crystal & symmetry & case & functional & remark & result \\
\hline
low-temperature covellite (copper(II) sulphide) & - & - & r2SCAN & - & resistivity at 300 K 31 μΩ cm \\
MgHg3S2SeTe & Cm & - & PBEsol & - & shear modulus (Hill average) 13.54 GPa; Young's modulus (Hill average) 36.71 GPa; highest zone-centre vibration of the computed cell 321.2 cm⁻¹; energy of mixing from Hg4S2SeTe and Mg4S2SeTe in the Cm structure 15.89 meV/atom; Poisson's ratio (Hill average) 0.356; longitudinal speed of sound in a polycrystal 2.995 km/s \\
Pb2CdO2Cl2(20-3) surface & C2/m & terminated by Cl over O, from the bulk band edges & HSE06 & - & surface ionization energy 6.8 eV \\
lead bromoiodide (PbIBr) & Pnma & La_Pb center, optimal growth conditions for forming the defect & r2SCAN+rVV10 with HSE06 band edges & further charges may be stable & formation energy with Fermi level at valence band top (charge +1) -1.59 eV \\
Y2Ni4PdGa3 & P-4m2 & - & r2SCAN & - & states at the Fermi level 0.48 per eV per atom \\
AgAuZn & P63/mmc & - & r2SCAN & - & elastic constant (C11) 172 GPa; elastic constant (C12) 123 GPa; elastic constant (C13) 79.1 GPa; elastic constant (C33) 170 GPa; elastic constant (C44) 20.9 GPa \\
Nb4GaC2Sb & P-6m2 & - & r2SCAN & - & mean Bader charge (Nb) 1.32 e; mean Bader charge (Ga) -0.73 e; mean Bader charge (C) -1.88 e; mean Bader charge (Sb) -0.78 e \\
Ba3MgTaNbO9 & P3m1 & - & r2SCAN & - & bulk modulus 144 GPa \\
BaCaMgSbAs & Cmc21 & - & r2SCAN+rVV10 & - & vibrational free energy (50 K) 25 meV/atom; vibrational free energy (100 K) 20 meV/atom; vibrational free energy (200 K) -3 meV/atom; vibrational free energy (298 K) -38 meV/atom; vibrational free energy (600 K) -187 meV/atom; vibrational free energy (1000 K) -445 meV/atom \\
Li4PtRuO6 & C2 & - & r2SCAN & - & sizes of spin moments (with spin-orbit coupling, Ru) 1.15 μB \\
BaAu2O4 & I41/a & V_Ba center, in equilibrium with the host's decomposition products & r2SCAN with HSE06 band edges & - & formation energy with Fermi level at valence band top (charge -2) 6.94 eV \\
C19H18O & C2 & - & r2SCAN+rVV10 & - & nearest neighbours (C–H) 1.08 Å; nearest neighbours (C–O) 1.24 Å; nearest neighbours (C–C) 1.35 Å \\
YLuAg2Te4 & P-3m1 & (1,1) superlattice & PET-OMat-S (machine-learned potential) & - & shear modulus (Hill average) 14.76 GPa; Young's modulus (Hill average) 39.96 GPa; elastic constant C11 71.14 GPa; elastic constant C12 30.50 GPa; elastic constant C13 33.54 GPa; elastic constant C33 72.98 GPa \\
C20H14O2 & P-1 & - & r2SCAN+rVV10 & - & nearest neighbours (C–H) 1.08 Å; nearest neighbours (C–O) 1.23 Å; nearest neighbours (C–C) 1.38 Å \\
Sr2Mg2SeS3 & Pmm2 & - & PBEsol & - & volume 23 Å³/atom \\
Mg8CuAg2 & C2/m & - & r2SCAN & - & unscreened plasma energy of free electrons 6.37 eV; least unscreened plasma energy over polarisations 5.52 eV; lowest plasmon 10.31 eV; plasmonic quality −ε1/ε2 at 633 nm 1.4; sunlight absorbed by an opaque piece 19 %; daylight through a 10 nm film 21 % \\
TlBa2PuF8 & I-4m2 & - & HSE06 & - & calculated least direct gap 3.66 eV \\
TaRhP & Pnma & - & r2SCAN & - & plasma frequency 3.18 eV; rms Fermi velocity 3.07 ×10⁵ m/s; resistivity times mean free path 16.1 ×10⁻¹⁶ Ω m²; lowest plasma frequency 3.07 eV; highest plasma frequency 3.28 eV; resistivity times mean free path along best axis 15.0 ×10⁻¹⁶ Ω m² \\
HfNbSi2As2 & P4mm & - & PET-OMat-S (machine-learned potential) & - & lowest optical phonon at the zone centre (negative if imaginary) 91.46 cm⁻¹ \\
Sr2Pd4In3 & Cmce & - & r2SCAN & - & volume 22 Å³/atom \\
AgMoO2(PO4) & P21/c & - & r2SCAN & - & shear modulus 31.6 GPa; Young's modulus 82.8 GPa; Poisson ratio 0.31; density 4.81 g/cm³; hydrostatic bulk modulus 68.3 GPa; universal anisotropy index 1.8 \\
AgZn3InS5 & P1 & external pressure of 1 GPa & optB88-vdW & - & calculated smallest direct gap 1.245 eV \\
SrMgZn11 & C2/m & - & r2SCAN & - & absorption of a small sphere in water (400 to 700 nm) 8.2 μm²/μm³; absorption of a small sphere in water (700 to 1350 nm) 2.4 μm²/μm³ \\
CaMg2Ag4Zn & R-3m & - & r2SCAN & - & bulk modulus 51 GPa \\
Mg2ZrB4O10 & Pc & - & HSE06 & - & calculated band gap 5.6 eV \\
monoclinic ScOF & P21/c & - & r2SCAN & - & mean Bader charge (Sc) 2.15 e; mean Bader charge (O) -1.34 e; mean Bader charge (F) -0.81 e \\
Ca2GaSi & P21/m & - & r2SCAN & - & mean Bader charge (Ca) 1.36 e; mean Bader charge (Ga) -1.14 e; mean Bader charge (Si) -1.57 e \\
YRuB & P-6m2 & - & r2SCAN & - & states at the Fermi level per eV per atom of its element (Y 4d) 0.56; states at the Fermi level per eV per atom of its element (Ru 4d) 0.32; states at the Fermi level per eV per atom of its element (B 2p) 0.18 \\
cobalt(II) metaphosphate (CoP2O6) & C2/c & - & r2SCAN+U & - & rms displacement along one axis at 298 K (Co) 0.076 Å; rms displacement along one axis at 298 K (P) 0.070 Å; rms displacement along one axis at 298 K (O) 0.094 Å \\
LaInGe2 & P4/mmm & - & r2SCAN & - & volume 24 Å³/atom \\
HfPt2 & Cmcm & - & r2SCAN & - & shear modulus 52.8 GPa; Young's modulus 146 GPa; Poisson ratio 0.38; density 18.4 g/cm³; hydrostatic bulk modulus 198 GPa; universal anisotropy index 3.0 \\
low-temperature monoclinic BaBiO3 & P21/c & N on O's site, site 4e at 0.19 0.25 0.46 & r2SCAN with HSE06 band edges & further charges may be stable & transition level above valence band (+1/-1) 0.53 eV; transition level below conduction band (+1/-1) 0.18 eV \\